First-principles data

bilayer Ruddlesden–Popper La327 (Cmcm, #63), interchange of one La atom and one Ni atom, charge: 0; r2SCAN+U; energy required to interchange two atoms on nearby lattice sites 4.51 eV
TaNiRuIr (Pmmm, #47), interchange of one Ni atom and one Ru atom, charge: 0; r2SCAN meta-GGA; energy required to interchange two atoms on nearby lattice sites 0.07 eV
Ca2Fe3O8 (P-1, #2), interchange of one Ca atom and one Fe atom, charge: 0; r2SCAN+U; energy required to interchange two atoms on nearby lattice sites 2.41 eV
chalcopyrite zinc silicon phosphide (I-42d, #122), interchange of one Si atom and one Zn atom, charge: 0; r2SCAN meta-GGA; energy required to interchange two atoms on nearby lattice sites 1.35 eV
farringtonite-type cobalt phosphate, interchange of one O atom and one P atom, charge: 0; r2SCAN+U (remark: ends as another defect, in which an exchanged atom lies far from the site that it was given); energy required to interchange two atoms on nearby lattice sites 9.23 eV
Ruddlesden-Popper Ba2ZrO4, interchange of one Ba atom and one Zr atom, charge: 0; r2SCAN meta-GGA; energy required to interchange two atoms on nearby lattice sites 5.22 eV
AgCd2AlSe4 (I-42m), Ag and Cd on each other's sites, charge: 0; r2SCAN+rVV10; energy required to interchange two atoms on nearby lattice sites 0.32 eV
InGa3As4 (P-43m, #215), interchange of one Ga atom and one In atom, charge: 0; r2SCAN+rVV10; energy required to interchange two atoms on nearby lattice sites -0.12 eV